{"formula": "AlC₃NH₈Cl₂", "sg": "No. 2", "xc": "r2SCAN+rVV10", "elastic constant C45 [GPa]": -1.2, "elastic constant C46 [GPa]": -0.7, "elastic constant C56 [GPa]": 0.0}
{"formula": "C₄HBr₂NO₂", "sg": "No. 14", "xc": "r2SCAN+rVV10", "elastic constant C46 [GPa]": 6.7}
{"formula": "Mg₈Ni₂Rh", "sg": "No. 12", "xc": "r²SCAN", "elastic constant C46 [GPa]": 13.0}
{"formula": "La₄RhPtAu₂", "sg": "No. 10", "xc": "r²SCAN", "elastic constant C11 [GPa]": 97.1, "elastic constant C12 [GPa]": 46.1, "elastic constant C13 [GPa]": 54.2, "elastic constant C22 [GPa]": 96.9, "elastic constant C23 [GPa]": 54.4, "elastic constant C33 [GPa]": 86.7}